We ran r2SCAN+rVV10 on γ-gallium selenide (R3m) (calculated at 600 K) and found that its median free path ℓ of the phonons that carry heat is 54 nm, its median heat-carrier speed is 2.2 km/s and its median τ of heat-carrying phonons is 21 ps.

When Bi1 Ca1 O6 Sb1 (P-31c) (calculated at 300 K) is calculated with r2SCAN meta-GGA, the median free path ℓ of the phonons that carry heat is 40 nm, the median heat-carrier speed is 2.6 km/s and the median τ of heat-carrying phonons is 16 ps.

We ran r2SCAN meta-GGA on zirconium titanate (ZrTiO4) (P2/c) (calculated at 600 K) and found that its median free path ℓ of the phonons that carry heat is 5.0 nm, its median heat-carrier speed is 3.7 km/s and its median τ of heat-carrying phonons is 1.3 ps.

When Eu1 O6 Rh1 Sr3 (R-3c) (calculated at 600 K) is calculated with r2SCAN meta-GGA, the median free path ℓ of the phonons that carry heat is 11 nm, the median heat-carrier speed is 2.8 km/s and the median τ of heat-carrying phonons is 3.5 ps.

When In1 Mo1 O4 (C2/c) (calculated at 300 K) is calculated with r2SCAN+U, the median free path ℓ of the phonons that carry heat is 18 nm, the median heat-carrier speed is 2.9 km/s and the median τ of heat-carrying phonons is 5.8 ps.

We ran r2SCAN meta-GGA on La2SiO5 (P21/c) (at 300 K) and found that its median free path ℓ of the phonons that carry heat is 23 nm, its median heat-carrier speed is 2.7 km/s and its median τ of heat-carrying phonons is 6.9 ps.

We ran r2SCAN meta-GGA on MgAl2O4 (Cmcm) (at 300 K) and found that its median free path ℓ of the phonons that carry heat is 19 nm, its median heat-carrier speed is 5.5 km/s and its median τ of heat-carrying phonons is 3.2 ps.

When zirconium pentatelluride (ZrTe5) (Cmcm) (calculated at 600 K) is calculated with r2SCAN+rVV10, the median free path ℓ of the phonons that carry heat is 8.7 nm, the median heat-carrier speed is 1.6 km/s and the median τ of heat-carrying phonons is 5.5 ps.

When scandium monotelluride (ScTe) (P6_3/mmc) (calculated at 300 K) is calculated with r2SCAN meta-GGA, the median free path ℓ of the phonons that carry heat is 27 nm, the median heat-carrier speed is 2.2 km/s and the median τ of heat-carrying phonons is 9.6 ps.

When vanadium monoxide (VO) (Pmmn) (calculated at 300 K) is calculated with r2SCAN+U, the median free path ℓ of the phonons that carry heat is 76 nm, the median heat-carrier speed is 3.6 km/s and the median τ of heat-carrying phonons is 17 ps.

We ran r2SCAN meta-GGA on Al4 As4 Se1 Zn1 (R3m) (calculated at 600 K) and found that its median free path ℓ of the phonons that carry heat is 50 nm, its median heat-carrier speed is 2.7 km/s and its median τ of heat-carrying phonons is 18 ps.

We ran r2SCAN meta-GGA on Ba2CaMgAl2F14 (C2/c) (at 600 K) and found that its median free path ℓ of the phonons that carry heat is 5.5 nm, its median heat-carrier speed is 2.3 km/s and its median τ of heat-carrying phonons is 2.2 ps.